With DFT-r2SCAN, we obtain for Y5Al4 (space group C2/m, monoclinic) a single-crystal elastic constant C46 of -1.3 GPa. With DFT-r2SCAN, we obtain for V3Te2Se2 (space group C2/m, monoclinic) a logarithmic volume derivative of the magnetic moment of 0.51 and a hydrostatic bulk modulus of 58.0 GPa. Calculations on V4Pt5Zn (space group P4/mmm, tetragonal) with DFT-r2SCAN yield a Zn-site Vzz of -0.77 ×10²¹ V/m², a η of the EFG at Zn of 0.00, a Zn NQCC (absolute value) of 2.28 MHz and a highest ν_NQR(Zn) of 0.685 MHz. Calculations on Co2V2O5(SeO3)2 (space group P21/m, monoclinic) with r2SCAN+U yield a Co-site Vzz of 9.23 ×10²¹ V/m², a η of the EFG at Co of 0.61, a Co NQCC (absolute value) of 93.7 MHz, a highest ν_NQR(Co) of 19.3 MHz, a V-site Vzz of 3.75 ×10²¹ V/m² and a η of the EFG at V of 0.99. With DFT-r2SCAN, we obtain for the (111) surface of MgNi2P (space group Pnma) (no spin) a γ_surf of 1.41 J m-2. Calculations on Ba3Sc2O5I2 (space group I4/mmm, tetragonal) with r2SCAN+rVV10 yield a formation energy of -3.18 eV per atom. With DFT-HSE06, we obtain for Sr2PtNi3 (space group R-3m, rhombohedral) (remark: without LO-TO splitting) a maximum zone-center phonon frequency (no LO-TO splitting) of 188 cm-1. Calculations on MgCoB4 (space group Pbam, orthorhombic) with DFT-r2SCAN yield an interband part of Im ε(ω) at a photon energy of 0.5 eV of 12, an interband part of Im ε(ω) at a photon energy of 0.75 eV of 14, an interband part of Im ε(ω) at a photon energy of 1 eV of 13, an interband part of Im ε(ω) at a photon energy of 1.25 eV of 14, an interband part of Im ε(ω) at a photon energy of 1.5 eV of 12 and an interband part of Im ε(ω) at a photon energy of 2 eV of 15. With the study of a defect (r2SCAN, against HSE06's band edges), we obtain for a H interstitial in Be7HgPo6Te2 (space group C2, monoclinic) a defect formation energy for a midgap Fermi level, minimized over the allowed atomic chemical potentials of 1.26 eV. With r2SCAN+U, we obtain for MgMnF4 (space group P21/c) (at 300 K) a median heat-carrier MFP of 14 nm, a v_median of heat-carrying phonons of 3.0 km s⁻¹ and a median relaxation time of heat-carrying phonons of 4.4 ps. With SevenNet-l3i5 (machine-learned potential), we obtain for HfZrTi2Cr2Ru2 (space group P-4m2, tetragonal) (remark: without LO-TO splitting) a maximum zone-center phonon frequency (no LO-TO splitting) of 234 cm-1. Calculations on In3GaAs3Sb (space group Pm, monoclinic) (-1.5% uniaxial strain along [001]) with HISS+SOC yield a calculated band gap Eg of 0.27 eV.